Calculated properties

Formula; Symmetry; Method; Result
pyrophanite (MnTiO3); -; r²SCAN+U; unit cell volume (hexagonal axes, 30 atoms) 327.3 Å³
orthorhombic Hf2WPt; Cmmm, #65; HSE; unit cell volume (8 atoms) 145.4 Å³